DFT results

Task: estimate the PBEsol+DMFT result for PdInSb<sub>4</sub> (space group P4/mmm, tetragonal).
Answer: largest long-lived d-shell local moment in the paramagnetic state 0.020 μB, largest instantaneous d-electron local moment 0.727 μB and quasi-particle mass in units of the bare band mass 1.005

Task: estimate the PBEsol+DMFT result for CaCo<sub>4</sub>P<sub>2</sub> (space group P4<sub>2</sub>/mnm, tetragonal).
Answer: largest long-lived d-shell local moment in the paramagnetic state 0.234 μB and largest instantaneous d-electron local moment 1.423 μB

Task: estimate the PBEsol+DMFT result for La<sub>6</sub>MnZnN<sub>2</sub> (space group I4/mmm, tetragonal) (biaxially strained by +1.2% in the (110) plane).
Answer: largest long-lived d-shell local moment in the paramagnetic state 3.717 μB and largest instantaneous d-electron local moment 3.815 μB

Q: What does PBEsol+DMFT give for HfTi<sub>2</sub>C (space group Cmmm, orthorhombic)?
A: The largest long-lived d-shell local moment in the paramagnetic state is 0.129 μB, the largest instantaneous d-electron local moment is 1.590 μB and the quasi-particle mass in units of the bare band mass is 1.118.

Task: estimate the PBEsol+DMFT result for MnGaSi (space group I4/mmm) (+1% biaxial strain in the (001) plane).
Answer: largest long-lived d-shell local moment in the paramagnetic state 0.283 μB, largest instantaneous d-electron local moment 1.823 μB and quasi-particle mass in units of the bare band mass 1.297

Q: What does PBEsol+DMFT give for Co<sub>2</sub>NiCu<sub>3</sub> (space group P3m1, trigonal)?
A: The largest long-lived d-shell local moment in the paramagnetic state is 0.968 μB, the largest instantaneous d-electron local moment is 1.647 μB and the quasi-particle mass in units of the bare band mass is 2.454.

Q: What does PBEsol+DMFT give for Mn<sub>2</sub>IrZn<sub>2</sub>PtAl<sub>2</sub> (space group P-4m2, tetragonal)?
A: The largest long-lived d-shell local moment in the paramagnetic state is 3.387 μB and the largest instantaneous d-electron local moment is 3.557 μB.

Q: What does PBEsol+DMFT give for YNi<sub>2</sub>GeP (space group I4mm, tetragonal) (at the lattice parameters of YRu<sub>2</sub>GeP)?
A: The largest long-lived d-shell local moment in the paramagnetic state is 0.046 μB, the largest instantaneous d-electron local moment is 0.982 μB and the quasi-particle mass in units of the bare band mass is 1.188.

Task: estimate the PBEsol+DMFT result for Hf<sub>2</sub>Co<sub>3</sub>Ni<sub>4</sub> (space group C2/m, monoclinic) (biaxially strained by -2.4% in the (010) plane).
Answer: largest long-lived d-shell local moment in the paramagnetic state 0.484 μB, largest instantaneous d-electron local moment 1.499 μB and quasi-particle mass in units of the bare band mass 1.685

Task: estimate the PBEsol+DMFT result for Ti<sub>3</sub>CoS<sub>6</sub> (space group R-3, rhombohedral).
Answer: largest long-lived d-shell local moment in the paramagnetic state 1.077 μB, largest instantaneous d-electron local moment 1.569 μB and quasi-particle mass in units of the bare band mass 2.955

Task: estimate the PBEsol+DMFT result for CaTi<sub>2</sub>In<sub>4</sub> (space group I4/mmm, tetragonal).
Answer: largest long-lived d-shell local moment in the paramagnetic state 0.491 μB, largest instantaneous d-electron local moment 1.739 μB and quasi-particle mass in units of the bare band mass 1.345

Q: What does PBEsol+DMFT give for a ZrMnPt<sub>2</sub>(100) slab (space group I4/mmm, tetragonal) (8.0 Å slab)?
A: The largest long-lived d-shell local moment in the paramagnetic state is 4.125 μB and the largest instantaneous d-electron local moment is 4.184 μB.

Task: estimate the PBEsol+DMFT result for La<sub>2</sub>NiCuSi<sub>4</sub> (space group Amm2, orthorhombic) (biaxially strained by -1.2% in the (001) plane).
Answer: largest long-lived d-shell local moment in the paramagnetic state 0.034 μB, largest instantaneous d-electron local moment 0.981 μB and quasi-particle mass in units of the bare band mass 1.044

Q: What does PBEsol+DMFT give for Fe<sub>3</sub>Pt<sub>3</sub>Sb<sub>2</sub>As (space group P-6, hexagonal)?
A: The largest long-lived d-shell local moment in the paramagnetic state is 2.488 μB and the largest instantaneous d-electron local moment is 2.692 μB.

Q: What does PBEsol+DMFT give for Co on the Fe site (Co<sub>Fe</sub>) in FeSi (iron monosilicide) (space group Pm-3m, cubic) (on 1 of 16 sublattice sites)?
A: The largest long-lived d-shell local moment in the paramagnetic state is 0.301 μB and the largest instantaneous d-electron local moment is 1.565 μB.

Q: What does PBEsol+DMFT give for Fe<sub>2</sub>Ru<sub>4</sub>InGa (space group P4/mmm, tetragonal)?
A: The largest long-lived d-shell local moment in the paramagnetic state is 2.696 μB and the largest instantaneous d-electron local moment is 2.896 μB.

Task: estimate the PBEsol+DMFT result for ZrRu<sub>2</sub>Si (space group Fm-3m, cubic) (pressure: 1.5 GPa).
Answer: largest long-lived d-shell local moment in the paramagnetic state 0.000 μB and largest instantaneous d-electron local moment 1.435 μB

Task: estimate the PBEsol+DMFT result for MoRuCoAl<sub>9</sub> (space group R3, rhombohedral).
Answer: largest long-lived d-shell local moment in the paramagnetic state 0.721 μB, largest instantaneous d-electron local moment 1.724 μB and quasi-particle mass in units of the bare band mass 2.118

Q: What does PBEsol+DMFT give for FeZn<sub>2</sub>Al<sub>6</sub> (space group P-62m, hexagonal) (biaxially strained by +1% in the (0001) plane)?
A: The largest long-lived d-shell local moment in the paramagnetic state is 0.160 μB, the largest instantaneous d-electron local moment is 1.621 μB and the quasi-particle mass in units of the bare band mass is 1.098.

Task: estimate the PBEsol+DMFT result for LiHfRhSi (space group F-43m, cubic).
Answer: largest long-lived d-shell local moment in the paramagnetic state 0.004 μB and largest instantaneous d-electron local moment 1.205 μB

Q: What does PBEsol+DMFT give for TiRhCoPb (space group R3m) (on the lattice of TiRhCoSn)?
A: The largest long-lived d-shell local moment in the paramagnetic state is 0.921 μB, the largest instantaneous d-electron local moment is 1.567 μB and the quasi-particle mass in units of the bare band mass is 2.435.

Task: estimate the PBEsol+DMFT result for YHfTiIr<sub>2</sub> (space group F222, orthorhombic).
Answer: largest long-lived d-shell local moment in the paramagnetic state 0.149 μB, largest instantaneous d-electron local moment 1.579 μB and quasi-particle mass in units of the bare band mass 1.054

Q: What does PBEsol+DMFT give for Mn<sub>2</sub>CoB<sub>2</sub> (space group Cmmm, orthorhombic)?
A: The largest long-lived d-shell local moment in the paramagnetic state is 1.152 μB and the largest instantaneous d-electron local moment is 2.204 μB.

Task: estimate the PBEsol+DMFT result for FeIr<sub>7</sub> (space group Fm-3m, cubic) (remark: not the ground state).
Answer: largest long-lived d-shell local moment in the paramagnetic state 1.345 μB, largest instantaneous d-electron local moment 2.228 μB and quasi-particle mass in units of the bare band mass 1.428

Q: What does PBEsol+DMFT give for a NiPS(100) slab (space group P2<sub>1</sub>/c, monoclinic) (11.0 Å slab)?
A: The largest long-lived d-shell local moment in the paramagnetic state is 0.154 μB, the largest instantaneous d-electron local moment is 1.063 μB and the quasi-particle mass in units of the bare band mass is 1.236.

Q: What does PBEsol+DMFT give for Ta<sub>6</sub>VFe (space group Fmmm, orthorhombic)?
A: The largest long-lived d-shell local moment in the paramagnetic state is 0.522 μB, the largest instantaneous d-electron local moment is 1.874 μB and the quasi-particle mass in units of the bare band mass is 1.233.

Task: estimate the PBEsol+DMFT result for InCr<sub>4</sub>NiSe<sub>8</sub> (space group F-43m, cubic) (uniaxial [001] strain of +2.25%, laterally clamped).
Answer: largest long-lived d-shell local moment in the paramagnetic state 3.276 μB and largest instantaneous d-electron local moment 3.486 μB

Q: What does PBEsol+DMFT give for KCaNb<sub>2</sub>O<sub>6</sub> (space group Cmmm, orthorhombic)?
A: The largest long-lived d-shell local moment in the paramagnetic state is 0.105 μB, the largest instantaneous d-electron local moment is 1.420 μB and the quasi-particle mass in units of the bare band mass is 1.143.

Q: What does PBEsol+DMFT give for Ir7Mn2 (space group P-31m) (remark: not the ground state)?
A: The largest long-lived d-shell local moment in the paramagnetic state is 1.842 μB, the largest instantaneous d-electron local moment is 2.661 μB and the quasi-particle mass in units of the bare band mass is 2.474.

Task: estimate the PBEsol+DMFT result for NiTa2O6 (space group P42/mnm).
Answer: largest long-lived d-shell local moment in the paramagnetic state 1.858 μB and largest instantaneous d-electron local moment 1.901 μB

Q: What does PBEsol+DMFT give for ordered Mo<sub>0.25</sub>W<sub>0.75</sub> (space group Immm, orthorhombic) (at the lattice parameters of TaW<sub>3</sub>)?
A: The largest long-lived d-shell local moment in the paramagnetic state is 0.111 μB, the largest instantaneous d-electron local moment is 1.719 μB and the quasi-particle mass in units of the bare band mass is 1.027.

Q: What does PBEsol+DMFT give for Mo<sub>2</sub>Ge (space group I4/mmm, tetragonal)?
A: The largest long-lived d-shell local moment in the paramagnetic state is 0.123 μB, the largest instantaneous d-electron local moment is 1.756 μB and the quasi-particle mass in units of the bare band mass is 1.111.